First-principles data

## Ca(OH)F in Pmn21
the Bethe-Salpeter equation (on r2SCAN's bands, from G0W0's gap) results
theoretical energy of the lowest optically active exciton (with E_g from G0W0): 7.38 eV

## tetragonal lithium metaborate, gap: G0W0
the Bethe-Salpeter equation (on r2SCAN's bands, from G0W0's gap) results
theoretical energy of the lowest optically active exciton (with E_g from G0W0): 10.83 eV